First-principles data

monoclinic LaAlSeS (Pm) by HISS → unit cell volume 94.47 Å³, number of formula units Z 1